Computed values

We ran r2SCAN+rVV10 on α-HgI2 (P42/nmc) and found that its shear modulus of elasticity is 5.4 GPa, its Young modulus is 14.5 GPa, its Poisson's ratio σ is 0.34, its crystallographic density Dx is 6.25 g/cc, its bulk modulus B is 14.7 GPa and its AU is 1.9. In experiments on it, the shear modulus is 5.85 GPa (tetragonal, 293 K, Hill average of single-crystal elastic constants, ultrasonic pulse), the Poisson's ratio is 0.328 (tetragonal, 293 K, Hill average of single-crystal elastic constants, ultrasonic pulse), the density is 6.28 g/cm³ (red tetragonal, 298 K) and the bulk modulus is 14.83 GPa (tetragonal, 293 K, isothermal, Hill average of single-crystal elastic constants, ultrasonic pulse). We ran PBEsol on Rb2AcYTe4 (P2/m) and found that its shear sound speed (polycrystalline) is 1.716 km s⁻¹ and its Debye temperature from elastic constants is 167.3 K. When tetragonal Ni2PdPt2Co5 (P4/mmm, #123) is calculated with MS-B86bl (remark: doubtful: it includes the strain energy of another functional's geometry), the heat of formation is -0.04 eV/atom. We ran r2SCAN on monoclinic Pd8Fe3 (C2/m, #12) and found that its bulk modulus B is 184 GPa. When Sc4Co2Sn5 (P2/m) is calculated with r2SCAN, the shear modulus of elasticity is 46.7 GPa, the Young modulus is 117 GPa, the Poisson's ratio σ is 0.25, the crystallographic density Dx is 6.55 g/cc, the bulk modulus B is 76.8 GPa and the AU is 0.07. We ran r2SCAN+rVV10 on Ag2HgSnTe3S (Cm) (at 300 K) and found that its κL is 0.39 W m-1 K-1, its isotopically pure lattice thermal conductivity is 0.39 W m-1 K-1, its lattice thermal conductivity of a polycrystal with 100 nm grains is 0.31 W m-1 K-1, its phononic thermal diffusivity is 0.29 mm²/s, its isochoric heat capacity per unit volume is 1.31 MJ/(m³ K) and its anharmonic phonon linewidth as a percentage of phonon frequency (weighted by heat capacity) is 7.6. We ran r2SCAN on monoclinic Ga3La2Si2 (C2/m, #12) and found that its unscreened Drude ħω_p is 3.94 eV, its smallest eigenvalue of the unscreened plasma frequency tensor is 3.79 eV, its position of the lowest plasmon resonance is 13.84 eV, its LSPR quality factor −ε′/ε″ (λ = 633 nm) is 0.11, its solar-weighted absorptance of an optically thick sample is 37 % and its visible light transmission (VLT) through a 10 nm film is 18 %. When orthorhombic TiHf2N4 (Pnma, #62) is calculated with r2SCAN, the calculated energy band gap is 0.90 eV. When monoclinic PuAgBa2O6 (C2/m, #12) is calculated with r2SCAN+U, the magnitude of ms(Pu) with SOC is 1.23 μB. We ran rVV10 on orthorhombic La2SeO5 (Aem2, #39) and found that its heat of formation is -2.70 eV/atom. When monoclinic La4TeSeS2 (P2/m, #10) is calculated with r2SCAN+rVV10, the second-order elastic constant C46 is 28.7 GPa. We ran r2SCAN on SrMg2Au2Zn2 (R-3m) and found that its second-order elastic constant C11 is 123 GPa, its second-order elastic constant C12 is 60.2 GPa, its second-order elastic constant C13 is 30.9 GPa, its second-order elastic constant C33 is 72.3 GPa, its second-order elastic constant C44 is 15.7 GPa and its second-order elastic constant C14 is 1.4 GPa. We ran r2SCAN+rVV10 on chalcopyrite copper indium diselenide (I-42d, #122) and found that its calculated energy band gap is 0.00 eV. In experiments on CuInSe2 (I-42d), the band gap is 1.04 eV (298 K). We ran HSE06 + spin-orbit coupling on tetragonal tantalum nitride (TaN) (I41md, #109) and found that its intrinsic Saa(600 K) is 306 μV/K, its intrinsic Saa(900 K) is 190 μV/K, its Seebeck tensor component Scc at 600 K without doping is 49 μV/K and its Seebeck tensor component Scc at 900 K without doping is 40 μV/K. When rhombohedral Sr3P2O8(01-15) deposited on tetragonal CuInS2(103) is calculated with r2SCAN+rVV10, the ideal work of separation is 1.11 J/m^2, the minimum interfacial distance is 2.20 Å and the interface dipole barrier is -1.54 eV. When hexagonal RhTi6Ge2 (P-62m, #189) is calculated with r2SCAN, the logarithmic volume derivative of the magnetic moment is 3.68 and the bulk modulus B is 135 GPa.